r2SCAN+U predicts that Ni$_2$ZnO$_4$ (space group I4$_1$/amd, No. 141) has an energy above hull (E$_{hull}$) of 0.0 meV per atom and a ρ of 5.93 g/cm³.

r2SCAN predicts that YbCd$_4$O$_{10}$B$_3$ (space group Cm, No. 8) has an energy above hull (E$_{hull}$) of 5 meV per atom, a cohesive energy (E$_{coh}$) of 5.14 eV atom⁻¹, a ρ of 6.39 g/cm³ and a formation energy with SOC of -2.189 eV atom⁻¹.

r2SCAN+rVV10 gives C$_9$H$_5$ClFNO$_2$S (space group P2$_1$/c, No. 14) an energy above hull (E$_{hull}$) of 338 meV per atom, a cohesive energy (E$_{coh}$) of 5.09 eV atom⁻¹ and a ρ of 1.85 g/cm³.

r2SCAN+rVV10 predicts that C$_9$H$_{10}$N$_2$O$_4$S (space group P2$_1$, No. 4) has an energy above hull (E$_{hull}$) of 226 meV per atom, a cohesive energy (E$_{coh}$) of 4.83 eV atom⁻¹ and a ρ of 1.65 g/cm³.

r2SCAN+rVV10 predicts that C$_{24}$H$_{36}$N$_2$O$_6$S$_2$ (space group P$\bar{1}$, No. 2) has an energy above hull (E$_{hull}$) of 113 meV per atom, a cohesive energy (E$_{coh}$) of 4.61 eV atom⁻¹ and a ρ of 1.40 g/cm³.

r2SCAN+rVV10 gives C$_8$H$_7$N$_3$O (space group P2$_1$/c, No. 14) an energy above hull (E$_{hull}$) of 235 meV per atom, a cohesive energy (E$_{coh}$) of 5.10 eV atom⁻¹ and a ρ of 1.52 g/cm³.

r2SCAN+rVV10 predicts that C7H10O6 (space group P21) has an energy above hull (E$_{hull}$) of 199 meV per atom, a cohesive energy (E$_{coh}$) of 4.69 eV atom⁻¹ and a ρ of 1.68 g/cm³.

r2SCAN gives Ca4MgF10 (space group I4/m) an energy above hull (E$_{hull}$) of 55 meV per atom, a cohesive energy (E$_{coh}$) of 5.36 eV atom⁻¹ and a ρ of 3.26 g/cm³.

r2SCAN+U gives PdCuAg$_2$F$_6$ (space group P2$_1$/c, No. 14) an energy above hull (E$_{hull}$) of 12 meV per atom and a ρ of 6.28 g/cm³.

r2SCAN+rVV10 predicts that ordered Sr$_{1.5}$Ca$_{0.5}$Bi (space group Ibam, No. 72) has an energy above hull (E$_{hull}$) of 66 meV per atom, a cohesive energy (E$_{coh}$) of 3.11 eV atom⁻¹, a ρ of 5.39 g/cm³ and a formation energy with SOC of -0.900 eV atom⁻¹.

r2SCAN+U+rVV10 predicts that AcMnTl$_2$Cl$_8$ (space group P$\bar{1}$, No. 2) has an energy above hull (E$_{hull}$) of 121 meV per atom, a ρ of 4.87 g/cm³ and a formation energy with SOC of -1.667 eV atom⁻¹.

r2SCAN gives Li$_7$N$_2$H (space group R$\bar{3}$m, No. 166) an energy above hull (E$_{hull}$) of 35 meV per atom, a cohesive energy (E$_{coh}$) of 2.71 eV atom⁻¹ and a ρ of 1.21 g/cm³.